Task: estimate the r2SCAN meta-GGA result for Sc5CuAl4 (P4/mmm, no. 123).
Answer: spectral width of the hyperbolic regime 0.00 eV and absorptive part ε_2 of the interband dielectric function averaged from 800 to 2500 nm 32

Task: estimate the r2SCAN meta-GGA result for V6Mo5Ir (Immm, no. 71).
Answer: spectral width of the hyperbolic regime 0.00 eV and absorptive part ε_2 of the interband dielectric function averaged from 800 to 2500 nm 50

Q: What does r2SCAN meta-GGA give for La2RuGa (P2_1/m, no. 11)?
A: The spectral width of the hyperbolic regime is 0.00 eV and the absorptive part ε_2 of the interband dielectric function averaged from 800 to 2500 nm is 47.

Q: What does r2SCAN meta-GGA give for Hf2ZrRh (P4/mmm, no. 123)?
A: The spectral width of the hyperbolic regime is 0.00 eV and the absorptive part ε_2 of the interband dielectric function averaged from 800 to 2500 nm is 43.